Calculated properties

InMoN₂ (P-31m, no. 162) / DFT-r2SCAN / volume of the conventional unit cell: 605.8 Å³ / number of formula units Z: 12 / volume per atom: 12.62 Å³
Cs₂AgCrF₆ (P-3m1, no. 164) / PBE+U / volume of the conventional unit cell (10 atoms): 220.0 Å³ / volume per atom: 22.00 Å³
ZrTi₄Pt (Cmmm, no. 65) / PET-OMat-S (machine-learned potential) / volume of the conventional unit cell: 211.6 Å³ / number of atoms in the cell: 12
In₂GaAs₃ (P3m1, no. 156) / DFT-PBE / volume of the conventional unit cell (Z = 1): 166.1 Å³
Cu2ZnSiTe3S (Pc) / PET-MAD-S 1.6+D3(BJ) (machine-learned potential) / volume of the conventional unit cell (16 atoms): 380.7 Å³
PdAu2Sn6 (C2/m) / DFT-PBEsol / volume of the conventional unit cell: 460.2 Å³ / number of formula units Z: 2
C₁₀H₈BCl₂N₂ (P-1, no. 2) / r2SCAN+rVV10 / volume of the conventional unit cell: 495.0 Å³ / number of atoms in the cell: 46
In₃AlN₄ (R3m, no. 160) / MACE-MPA-0 (machine-learned potential) / volume of the conventional unit cell (hexagonal axes): 352.2 Å³ / number of formula units Z: 3